Compound  Symmetry  Theory  Result
Mg$_{2}$RuIr$_{5}$B$_{2}$  No. 127  r²SCAN  cell volume V 264.4 Å³; number of formula units Z 2
MoNi2Ga  P4/mmm  MACE-MPA-0 (machine-learned potential)  cell volume V 50.93 Å³; number of formula units Z 1
Si$_{3}$C$_{2}$Ge  No. 8  GGA-PBEsol  cell volume V 317.3 Å³; number of atoms in the cell 24
CaZrO3  R-3  PET-OMat-S (machine-learned potential)  cell volume V (hexagonal axes) 419.0 Å³; number of formula units Z 6
C15 HfW$_{2}$  -  r²SCAN  cell volume V (24 atoms) 436.5 Å³; volume per atom 18.19 Å³
Cs$_{2}$ZnGe$_{3}$Se$_{8}$  No. 19  r2SCANh  cell volume V (Z = 4) 1780 Å³
K2SrCdSb2  Pmc21  r²SCAN  cell volume V 406.6 Å³; number of atoms in the cell 12
PbO  Pmn21  r2SCAN+rVV10  cell volume V (4 atoms) 75.20 Å³; volume per atom 18.80 Å³
SrCoAl$_{2}$  No. 11  GGA-PBEsol  cell volume V 161.0 Å³; number of atoms in the cell 8
Ba2Pd6GaSn  C2/m  r²SCAN  cell volume V (Z = 2) 458.8 Å³
C8H12N2O2  P21/c  r2SCAN+rVV10  cell volume V (48 atoms) 386.4 Å³
TaTi2Mo13  P4/mmm  PET-MAD-S 1.6 (machine-learned potential)  cell volume V 252.9 Å³; number of formula units Z 1; volume per atom 15.80 Å³
TaRu$_{5}$  No. 189  LAK  cell volume V 88.93 Å³; number of formula units Z 1
Ag$_{2}$Au$_{3}$  No. 83  r2SCAN+rVV10  cell volume V 170.6 Å³; number of atoms in the cell 10
Ti3Pt2Ga  P4/mmm  LDA  cell volume V 88.03 Å³; number of formula units Z 1
Ta$_{2}$SbSe$_{2}$  No. 11  r2SCAN+D3  cell volume V (10 atoms) 210.9 Å³
LiCuSe  No. 194  vdW-DF3-opt2  cell volume V (Z = 2) 99.41 Å³; volume per atom 16.57 Å³
Ge$_{4}$C  No. 12  GGA-PBE  cell volume V (20 atoms) 374.9 Å³
NaLiSc$_{2}$S$_{4}$  No. 156  GGA-PBEsol  cell volume V 299.0 Å³; number of formula units Z 2
NbV$_{2}$  No. 227  GGA-PBE  cell volume V (Z = 8) 366.0 Å³
AgGaTe2  I-42d  LDA  cell volume V 472.5 Å³; number of atoms in the cell 16
TiO2  P42/nmc  MACE-MPA-0+D3(BJ) (machine-learned potential)  cell volume V (Z = 2) 59.89 Å³
Cd$_{2}$AlBiO$_{6}$  No. 146  SevenNet-0 (machine-learned potential)  cell volume V (hexagonal axes, 30 atoms) 368.3 Å³
YTaGe  No. 129  HISS  cell volume V 125.7 Å³; number of formula units Z 2; volume per atom 20.96 Å³
Nb$_{4}$Au$_{3}$  No. 191  r²SCAN  cell volume V (7 atoms) 124.9 Å³
TiNbGe$_{2}$Si$_{2}$  No. 5  MACE-MPA-0 (machine-learned potential)  cell volume V 183.9 Å³; number of formula units Z 2; volume per atom 15.33 Å³
ScNiO3  R-3c  r²SCAN  cell volume V (hexagonal axes, 30 atoms) 290.1 Å³; volume per atom 9.672 Å³
MnNi$_{4}$  No. 87  MEAM (force field)  cell volume V (Z = 2) 112.3 Å³; volume per atom 11.23 Å³
Hf$_{2}$NSe  No. 160  MACE-MPA-0 (machine-learned potential)  cell volume V (hexagonal axes) 185.1 Å³; number of formula units Z 3
Ba$_{3}$ScZn$_{4}$  No. 123  r²SCAN  cell volume V (Z = 1) 231.0 Å³
InGa$_{3}$Al$_{4}$As$_{8}$  No. 160  r²SCAN  cell volume V (hexagonal axes) 1128 Å³; number of formula units Z 3; volume per atom 23.49 Å³
MgRh$_{2}$In  No. 166  SevenNet-0 (machine-learned potential)  cell volume V (hexagonal axes, Z = 3) 193.6 Å³